Computed values

Ca(SCN)2 (P-4m2) / r²SCAN / high-frequency relative permittivity 3.33 / min. optical phonon freq. (Γ point) 106 cm⁻¹ / highest zone-centre vibrational frequency including the LO shift 2117 cm⁻¹
Hf2CS MAX phase / r²SCAN / average volume per atom 14.9 A^3/atom